[PBEsol+DMFT] TaNi4 (I4/m): Sommerfeld coefficient γ = 20.810 mJ/(mol K²)
[r2SCAN+DMFT at 600 K with a fixed double counting] Nd2Fe3CoSi4 (P4/nmm), double counting: fixed, bands: r2scan, kelvin: 600 (remark: 4f levels left out): relative DMFT spectral weight of the magnetic ions at the poorer gap edge (taken as 0 for no gap or a gap set by a wide band) = 0.00 %, electronic heat capacity coefficient by DMFT = 51 mJ/(mol K²)
[DFT (r2SCAN)] LaRuAl4 (Pmma): hull distance = 37 meV per atom, cohesive energy per atom = 4.72 eV atom⁻¹, D(EF) = 0.40 per eV per atom, unrenormalized Sommerfeld coefficient γ0 = 5.58 mJ/(mol K²), crystal density = 5.00 g cm⁻³
[PBEsol+DMFT] Co3C (R-3c): Sommerfeld coefficient γ = 45.20 mJ/(mol K²)
[r2SCAN, quasi-harmonic to first order, at constant pressure, with the electrons' part, if any] chalcopyrite MgSiAs2 (I-42d): r2SCAN-calculated heat capacity Cp at 300 K = 88.8 J/(mol K)
[DFT (r2SCAN)] Pr2Be2GeO7 (P-42_1m): S_vib at 50 K = 10 J/(mol K), S_vib at 100 K = 44 J/(mol K), S_vib at 200 K = 125 J/(mol K), S_vib at 298 K = 198 J/(mol K), S_vib at 600 K = 367 J/(mol K), S_vib at 1000 K = 510 J/(mol K)
[DFT (r2SCAN)] Ba3Au2Zn3 (Cmcm): hull distance = 36 meV per atom, cohesive energy per atom = 2.65 eV atom⁻¹, D(EF) = 0.74 per eV per atom, unrenormalized Sommerfeld coefficient γ0 = 14.00 mJ/(mol K²), crystal density = 6.95 g cm⁻³, ΔEf with SOC = -0.488 eV atom⁻¹
[r2SCAN+rVV10] HgSe (Pm-3n): hull distance = 151 meV per atom, cohesive energy per atom = 1.82 eV atom⁻¹, D(EF) = 0.006 per eV per atom, unrenormalized Sommerfeld coefficient γ0 = 0.028 mJ/(mol K²), crystal density = 6.41 g cm⁻³, ΔEf with SOC = -0.111 eV atom⁻¹ [lab value: HgSe (F-43m): cohesive energy = 344 kJ/mol (heats of formation), density = 8.25 g/cm³ (300 K); HgSe (α, F-43m): formation enthalpy = -58 kJ/mol (298 K, average of high-temperature measurements, third law vapour pressure)]
[DFT (r2SCAN)] Sc2NiRu3 (R-3m): hull distance = 1 meV per atom, cohesive energy per atom = 5.69 eV atom⁻¹, D(EF) = 0.50 per eV per atom, unrenormalized Sommerfeld coefficient γ0 = 7.08 mJ/(mol K²), crystal density = 8.09 g cm⁻³
[DFT (r2SCAN)] Ca2Cu3Zn2 (C2/m): hull distance = 47 meV per atom, cohesive energy per atom = 2.84 eV atom⁻¹, D(EF) = 0.43 per eV per atom, unrenormalized Sommerfeld coefficient γ0 = 7.00 mJ/(mol K²), crystal density = 5.10 g cm⁻³
[r2SCAN+U+rVV10] SnMoO2 (P2/c): equilibrium volume at 300 K = 15.12 A^3/atom, density at 300 K = 6.77 g cm⁻³, B_static = 121 GPa, incompressibility at 0 K = 119 GPa, incompressibility at 300 K = 118 GPa, heat capacity Cp at 300 K = 83.6 J/(mol K)
[DFT (r2SCAN)] Hf2Mo4Ga3C3 (C2/c): hull distance = 54 meV per atom, cohesive energy per atom = 5.98 eV atom⁻¹, D(EF) = 0.46 per eV per atom, unrenormalized Sommerfeld coefficient γ0 = 13.1 mJ/(mol K²), crystal density = 9.75 g cm⁻³, ΔEf with SOC = -0.432 eV atom⁻¹